Within r2SCAN+rVV10, Na2LaO6I (R-3) is found to have a cell volume per atom of 13.7 A^3/atom. Within r2SCAN, YAl7N8 (Cm) is found to have an electron Fröhlich parameter αe of 0.698, an electron polaron binding energy of 71 meV, an effective mass of the electron polaron of 0.34 m_e, a Fröhlich polaron coupling constant for holes of 3.10 and an effective LO phonon energy ħω_LO of 102 meV. Nb2GaC (R-3m) was studied in r2SCAN, where its bulk elastic modulus equals 176 GPa. Within r2SCAN+rVV10, a film of cubic TiC(100) on orthorhombic GeSe(100) (remark: this method failed a lab check: work of separation) is found to have a work of separation of 0.73 J/m^2. Within r2SCAN, Rb2Y2NpO6 (C2/m) is found to have an effective mass of electrons of 10.00 m_e. Y3ScIr8 (R3m) was studied in r2SCAN, where its shortest Ir–Ir distance equals 2.63 Å, its minimum Sc–Ir interatomic distance equals 3.06 Å and its minimum Y–Ir interatomic distance equals 3.06 Å. Within r2SCAN, TaCoRuPt (Pmmm) is found to have a slope of ln(magnetic moment) vs. ln(volume) of 1.90 and a hydrostatic bulk modulus of 253 GPa. Within r2SCAN+U+rVV10 shifted to the HSE06 gap, MgVCl4 (P2/m) is found to have a real part of the refractive index for E ∥ c at 589 nm of 1.77, a n (E ∥ a, λ = 589 nm) of 1.81 and a refractive index along the b axis at 589 nm of 1.82. Within r2SCAN, BaGa4O7 (C2/c) is found to have a ρ_calc of 4.87 g/cm^3, a ΔE vs. competing phases of 23 meV/atom and an E_coh of 5.07 eV per atom. Within r2SCAN, TiV6Sn6 (P6/mmm) is found to have an E_f of -0.15 eV per atom. Within r2SCAN+rVV10, Ag2PbPdBr8 (P2/m) is found to have a worst-axis resistivity scaling figure of merit ρ0 × λ of 243 ×10⁻¹⁶ Ω m². Y2Ni3Al5 (Cmc21) was studied in r2SCAN, where its minimum Ni–Al interatomic distance equals 2.43 Å and its minimum Y–Ni interatomic distance equals 2.70 Å.